[r²SCAN+rVV10] Rb2CeSb2O6 (space group C2/m): nearest neighbours (Sb–O) = 1.94 Å, nearest neighbours (Ce–O) = 2.24 Å, nearest neighbours (Rb–O) = 3.00 Å
[PET-OMAD-S (machine-learned potential)] La2Pd4GaAl3 (space group P-4m2), -1.2% uniaxial strain along [001]: volume = 19 Å³/atom
[r²SCAN+rVV10] MgHgSe2 (space group R3m), at 300 K: frequency below which heat is carried (50%) = 65 cm-1, frequency below which heat is carried (90%) = 95 cm-1
[PBEsol+DMFT] C54 TiSi2 (space group Fddd), +1.2% uniaxial strain along [001]: largest lasting moment of a d shell in the paramagnet = 0.056 μB, largest instantaneous moment of a d shell = 1.639 μB, mass enhancement of the quasiparticles = 1.097
[r²SCAN with HSE06 band edges] Ca5Si2N6 (space group C2/m), point defect Vac(Ca), site 4h at 0 0.24 0.5: emission width at 300 K (electron capture at charge -1) = 0.54 eV
[DFT (r2SCAN)] Be2SiO4 (space group R-3), at 300 K: frequency below which heat is carried (50%) = 123 cm-1, frequency below which heat is carried (90%) = 258 cm-1
[r²SCAN+U] CaCrP2O7 (space group Cc): formation energy = -2.7 eV/atom
[hybrid DFT (HSE06)] rubidium sodium manganese fluoride Rb2NaMnF6 (space group I4/mmm), (100) face, 8.8 Å film: surface energy = 0.4 J/m2
[DFT (r2SCAN)] vanadium manganese silicide V12MnSi3 (space group Pmmm): states at the Fermi level = 0.86 per eV per atom
[DFT (r2SCAN)] titanium aluminum nitride Ti2AlN (space group P6_3/mmc): density = 4.34 g/cm³, energy above competing phases = -41 meV/atom, cohesive energy = 5.73 eV/atom, states at Fermi level = 0.46 per eV per atom; vs observed: density = 4.31 g/cm³ (H phase, 298 K, from X-ray lattice parameters)
[r²SCAN+rVV10] Ccce AuSn4(010) on a Pm-3m TiRu(100) substrate: work of separation = 3.44 J/m², shortest distance across = 2.71 Å, contact potential = 0.37 eV
[r²SCAN+rVV10] calcium gallium antimonide Ca6GaSb2 (space group P-62m): quadrupole coupling size (Sb) = 45.4 MHz, highest NQR line (Sb) = 13.6 MHz